Computed values

| Crystal | Space group | Case | Functional | Remark | Result |
|---|---|---|---|---|---|
| Cr3Tl2O12 | Pbcn | - | r²SCAN | - | conduction-band density-of-states effective mass 4.0 m0; effective conduction band density of states (300 K) 2e+20 per cm³; energy separation between the two lowest conduction bands 0.00 eV; valence-band hole effective mass 7.0 m0; hole density-of-states effective mass 5.6 m0; effective DOS Nv (T = 300 K) 3.3e+20 per cm³ |
| Cr2Ba2CsF11 | I4/mmm | - | r2SCAN+U | - | unsigned quadrupole coupling constant (QCC) of Ba 8.06 MHz; highest zero-field quadrupole resonance frequency of the Ba nuclei 4.03 MHz; zz component of the Cr electric-field-gradient tensor in its principal axis system 1.09 ×10²¹ V/m²; η of the EFG at Cr 0.00; unsigned quadrupole coupling constant (QCC) of Cr 3.95 MHz; highest zero-field quadrupole resonance frequency of the Cr nuclei 1.98 MHz |
| Ir4RhW5 | P4/mmm | - | r²SCAN | - | worst-axis resistivity scaling figure of merit ρ0 × λ 12.8 ×10⁻¹⁶ Ω m² |
| WF5 | C2/c | - | r2SCAN+U+rVV10 | - | average volume of tungsten atoms by Bader partitioning 9.6 Å3; average volume of fluorine atoms by Bader partitioning 14.5 Å3 |
| GaMoO4 | I4_1md | - | r2SCAN+D3(BJ) | - | largest single-site spin moment (m_max) 0.611 μB |
| C7H7N2O8Pr | P-1 | - | r2SCAN+rVV10 | 4f levels left out | energy above the ground-state hull 147 meV/atom; volumetric mass density 2.55 g cm⁻³ |
| La4Bi3Sb | P2/c | - | r2SCAN+rVV10 | - | formation enthalpy -1.36 eV/atom |
| TaScO3S | C2/m | - | r2SCAN+rVV10 | - | formation enthalpy -2.97 eV/atom |
| W4Se5Te3 | Cm | uniaxial strain ε = +2.4% along [010] | r2SCAN+D3(BJ) | - | lattice parameter along the a axis 27.65 Å; b lattice parameter 3.466 Å; lattice parameter c 5.818 Å; volumetric mass density 9.179 g cm⁻³; mean nearest-neighbour (NN) spacing 2.572 Å; shortest Te nearest-neighbour distance 2.706 Å |
| laffittite (HgAgAsS3) | - | calculated at 300 K | r²SCAN | - | force from third-order IFCs as % of that from second-order IFCs at classical thermal displacements 22; four-phonon percentage of the total scattering rate of heat-carrying phonons 33; percentage contribution of tunneling to thermal conductivity 39 |
| Y2C3N6 | R-3c | Si_N | r2SCAN with HSE06 band edges | further charges may be stable | number of unpaired spins in charge state +3 0.00; number of unpaired spins in charge state +1 0.00; number of unpaired spins in charge state 0 1; number of unpaired spins in charge state -1 0.00 |
| Pd3Nd2Ge5 | Ibam | - | r²SCAN | - | unscreened Drude plasma energy 3.26 eV; smallest principal value of unscreened ħω_p 2.50 eV; lowest plasmon excitation energy 15.30 eV; −ε′/ε″ (633 nm) 0.06; solar absorptivity of the opaque material 41 %; visible light transmittance of a 10 nm film 25 % |
| InU3O10 | P-1 | - | HSE06 | - | largest absolute integrated magnetization in any U atomic sphere 0.85 μB |
| Li3NaK8As4 | Imm2 | - | HSE06 | - | computed E_gap 0.92 eV |
| Co4MnY | P6_3mc | (10-13) face | r²SCAN | - | E_surf 1.92 J m-2 |
| half-Heusler NiTmSb | - | free carriers (electrons) | HSE06 | - | S (300 K, doping 1e+18 cm⁻³) -578 uV/K; S (300 K, doping 1e+19 cm⁻³) -381 uV/K; S (300 K, doping 1e+20 cm⁻³) -189 uV/K; S (300 K, doping 1e+21 cm⁻³) -48 uV/K |